Simulation summary

rhombohedral Zn₇Cu₂Y₃ in R3̄m by r2SCAN -> ΔE_hull 53 meV atom⁻¹, cohesive energy (E_coh) 2.88 eV per atom, density of states at the Fermi level 0.54 per eV per atom, unenhanced Sommerfeld coefficient γ 15.4 mJ/(mol K²), ρ 6.82 g/cm3
rhombohedral CaBa₂ in R3̄m by r2SCAN -> ΔE_hull 15 meV atom⁻¹, cohesive energy (E_coh) 2.04 eV per atom, density of states at the Fermi level 0.59 per eV per atom, unenhanced Sommerfeld coefficient γ 4.17 mJ/(mol K²), ρ 2.96 g/cm3
tetragonal RuSc₂ in I4/mmm by r2SCAN -> ΔE_hull 0.0 meV atom⁻¹, cohesive energy (E_coh) 5.29 eV per atom, density of states at the Fermi level 0.12 per eV per atom, unenhanced Sommerfeld coefficient γ 0.87 mJ/(mol K²), ρ 5.33 g/cm3
orthorhombic AuRh₅Zr₆ in Immm by r2SCAN -> ΔE_hull 101 meV atom⁻¹, cohesive energy (E_coh) 6.12 eV per atom, density of states at the Fermi level 0.91 per eV per atom, unenhanced Sommerfeld coefficient γ 25.7 mJ/(mol K²), ρ 9.61 g/cm3, formation energy E_f calculated with spin–orbit coupling (SOC) -0.733 eV per atom
cubic Zn₄FeTi in F4̄3m by r2SCAN -> ΔE_hull 77 meV atom⁻¹, cohesive energy (E_coh) 2.62 eV per atom, density of states at the Fermi level 0.38 per eV per atom, unenhanced Sommerfeld coefficient γ 5.34 mJ/(mol K²), ρ 7.24 g/cm3
hexagonal AlZrMg in P6̄2m by r2SCAN -> ΔE_hull 113 meV atom⁻¹, cohesive energy (E_coh) 3.91 eV per atom, density of states at the Fermi level 0.58 per eV per atom, unenhanced Sommerfeld coefficient γ 4.14 mJ/(mol K²), ρ 3.97 g/cm3
cubic ZnCuHfMg in F4̄3m by r2SCAN -> ΔE_hull 29 meV atom⁻¹, cohesive energy (E_coh) 3.52 eV per atom, density of states at the Fermi level 0.37 per eV per atom, unenhanced Sommerfeld coefficient γ 3.52 mJ/(mol K²), ρ 8.45 g/cm3, formation energy E_f calculated with spin–orbit coupling (SOC) -0.162 eV per atom
hexagonal In₄Y₅ in P6₃/mcm by r2SCAN -> ΔE_hull 22 meV atom⁻¹, cohesive energy (E_coh) 3.94 eV per atom, density of states at the Fermi level 0.59 per eV per atom, unenhanced Sommerfeld coefficient γ 12.42 mJ/(mol K²), ρ 6.01 g/cm3
monoclinic CrP₄ in C2/m by r2SCAN -> ΔE_hull 10 meV atom⁻¹, cohesive energy (E_coh) 3.71 eV per atom, density of states at the Fermi level 0.24 per eV per atom, unenhanced Sommerfeld coefficient γ 2.85 mJ/(mol K²), ρ 3.61 g/cm3
Rh4In3Sn in I4/mmm by r2SCAN -> ΔE_hull 30 meV atom⁻¹, cohesive energy (E_coh) 4.51 eV per atom, density of states at the Fermi level 0.32 per eV per atom, unenhanced Sommerfeld coefficient γ 6.08 mJ/(mol K²), ρ 10.99 g/cm3, formation energy E_f calculated with spin–orbit coupling (SOC) -0.477 eV per atom
HoTc2 in P63/mmc by r2SCAN -> ΔE_hull 0.0 meV atom⁻¹, density of states at the Fermi level 1.12 per eV per atom, unenhanced Sommerfeld coefficient γ 7.92 mJ/(mol K²), ρ 11.06 g/cm3
orthorhombic In₉Co₄Ti₁₁ in Cmmm by r2SCAN -> ΔE_hull 26 meV atom⁻¹, cohesive energy (E_coh) 4.12 eV per atom, density of states at the Fermi level 0.42 per eV per atom, unenhanced Sommerfeld coefficient γ 24.0 mJ/(mol K²), ρ 7.22 g/cm3
orthorhombic Ga₂Rh₂La₃ in Pbcm by r2SCAN -> ΔE_hull 0.0 meV atom⁻¹, cohesive energy (E_coh) 4.87 eV per atom, density of states at the Fermi level 0.50 per eV per atom, unenhanced Sommerfeld coefficient γ 8.26 mJ/(mol K²), ρ 7.69 g/cm3
orthorhombic BiAu₂Pd in Pmmn by r2SCAN -> ΔE_hull 61 meV atom⁻¹, cohesive energy (E_coh) 3.40 eV per atom, density of states at the Fermi level 0.30 per eV per atom, unenhanced Sommerfeld coefficient γ 2.80 mJ/(mol K²), ρ 14.87 g/cm3, formation energy E_f calculated with spin–orbit coupling (SOC) -0.040 eV per atom
orthorhombic Zn₅Sr in Cmcm by r2SCAN -> ΔE_hull 0.0 meV atom⁻¹, cohesive energy (E_coh) 1.79 eV per atom, density of states at the Fermi level 0.36 per eV per atom, unenhanced Sommerfeld coefficient γ 5.10 mJ/(mol K²), ρ 6.14 g/cm3
CaPdZn11 in C2/m by r2SCAN -> ΔE_hull 38 meV atom⁻¹, cohesive energy (E_coh) 1.96 eV per atom, density of states at the Fermi level 0.32 per eV per atom, unenhanced Sommerfeld coefficient γ 9.9 mJ/(mol K²), ρ 7.15 g/cm3
cubic KSrFeCmO₆ in F4̄3m by r2SCAN+U -> ΔE_hull 78 meV atom⁻¹, density of states at the Fermi level 0.04 per eV per atom, unenhanced Sommerfeld coefficient γ 0.11 ×10⁻⁴ k_B/K per atom, ρ 6.60 g/cm3, M_tot 9 μB per formula unit, formation energy E_f calculated with spin–orbit coupling (SOC) -2.312 eV per atom
Mn3V(PO4)6 in R3 by r2SCAN -> ΔE_hull 56 meV atom⁻¹, cohesive energy (E_coh) 5.19 eV per atom, density of states at the Fermi level 0.42 per eV per atom, unenhanced Sommerfeld coefficient γ 34.0 mJ/(mol K²), ρ 3.20 g/cm3
Mn6Si2B in P-62m by r2SCAN -> ΔE_hull 38 meV atom⁻¹, cohesive energy (E_coh) 4.19 eV per atom, density of states at the Fermi level 0.44 per eV per atom, unenhanced Sommerfeld coefficient γ 9.36 mJ/(mol K²), ρ 6.12 g/cm3
tetragonal GaPt₂BaSi in P4/nmm by r2SCAN -> ΔE_hull 100 meV atom⁻¹, cohesive energy (E_coh) 5.06 eV per atom, density of states at the Fermi level 0.64 per eV per atom, unenhanced Sommerfeld coefficient γ 7.55 mJ/(mol K²), ρ 10.25 g/cm3, formation energy E_f calculated with spin–orbit coupling (SOC) -0.856 eV per atom
orthorhombic NiZr₆C₄ in Cmcm by r2SCAN -> ΔE_hull 11 meV atom⁻¹, cohesive energy (E_coh) 7.15 eV per atom, density of states at the Fermi level 0.29 per eV per atom, unenhanced Sommerfeld coefficient γ 7.6 mJ/(mol K²), ρ 6.67 g/cm3
YZr4Rh5 in P4/mmm by r2SCAN -> ΔE_hull 45 meV atom⁻¹, cohesive energy (E_coh) 6.23 eV per atom, density of states at the Fermi level 0.72 per eV per atom, unenhanced Sommerfeld coefficient γ 16.9 mJ/(mol K²), ρ 8.82 g/cm3
tetragonal SnInCu₂S₄ in I4̄2m by r2SCAN -> ΔE_hull 94 meV atom⁻¹, cohesive energy (E_coh) 3.61 eV per atom, density of states at the Fermi level 0.38 per eV per atom, unenhanced Sommerfeld coefficient γ 7.20 mJ/(mol K²), ρ 4.60 g/cm3, formation energy E_f calculated with spin–orbit coupling (SOC) -0.450 eV per atom
orthorhombic Ir₅NiCr₆ in Immm by r2SCAN -> ΔE_hull 6 meV atom⁻¹, cohesive energy (E_coh) 5.30 eV per atom, density of states at the Fermi level 1.17 per eV per atom, unenhanced Sommerfeld coefficient γ 33.0 mJ/(mol K²), ρ 13.86 g/cm3, formation energy E_f calculated with spin–orbit coupling (SOC) -0.203 eV per atom
orthorhombic InTi₄C in Cmcm by r2SCAN -> ΔE_hull 77 meV atom⁻¹, cohesive energy (E_coh) 5.25 eV per atom, density of states at the Fermi level 0.65 per eV per atom, unenhanced Sommerfeld coefficient γ 9.18 mJ/(mol K²), ρ 5.58 g/cm3
cubic In₂Fe₂O₇ in Fd3̄m by r2SCAN+U -> ΔE_hull 113 meV atom⁻¹, density of states at the Fermi level 0.15 per eV per atom, unenhanced Sommerfeld coefficient γ 4.0 mJ/(mol K²), ρ 6.33 g/cm3
tetragonal Sn₄AuNi₃Ce₂ in P4̄m2 by r2SCAN -> ΔE_hull 30 meV atom⁻¹, cohesive energy (E_coh) 4.39 eV per atom, density of states at the Fermi level 0.55 per eV per atom, unenhanced Sommerfeld coefficient γ 13.0 mJ/(mol K²), ρ 9.00 g/cm3, formation energy E_f calculated with spin–orbit coupling (SOC) -0.557 eV per atom
tetragonal NiNbGe₂ in P4/nmm by r2SCAN -> ΔE_hull 23 meV atom⁻¹, cohesive energy (E_coh) 5.08 eV per atom, density of states at the Fermi level 0.38 per eV per atom, unenhanced Sommerfeld coefficient γ 3.56 mJ/(mol K²), ρ 8.31 g/cm3
orthorhombic Pt₂CaGe in Cmcm by r2SCAN -> ΔE_hull 90 meV atom⁻¹, cohesive energy (E_coh) 5.15 eV per atom, density of states at the Fermi level 0.40 per eV per atom, unenhanced Sommerfeld coefficient γ 3.80 mJ/(mol K²), ρ 11.49 g/cm3, formation energy E_f calculated with spin–orbit coupling (SOC) -0.790 eV per atom
ZrPtSb in Pnma by r2SCAN -> ΔE_hull 184 meV atom⁻¹, cohesive energy (E_coh) 5.47 eV per atom, density of states at the Fermi level 0.69 per eV per atom, unenhanced Sommerfeld coefficient γ 4.89 mJ/(mol K²), ρ 11.21 g/cm3, formation energy E_f calculated with spin–orbit coupling (SOC) -0.812 eV per atom
rhombohedral PuCe₃Na₃S₈ in R3̄m by r2SCAN+rVV10 -> ΔE_hull 29 meV atom⁻¹, cohesive energy (E_coh) 5.00 eV per atom, density of states at the Fermi level 0.97 per eV per atom, unenhanced Sommerfeld coefficient γ 34.2 mJ/(mol K²), ρ 4.31 g/cm3
DyAuPb in F-43m by r2SCAN (remark: 4f levels left out) -> ΔE_hull 0.0 meV atom⁻¹, density of states at the Fermi level 0.03 per eV per atom, unenhanced Sommerfeld coefficient γ 0.21 mJ/(mol K²), ρ 12.1 g/cm3, formation energy E_f calculated with spin–orbit coupling (SOC) -0.832 eV per atom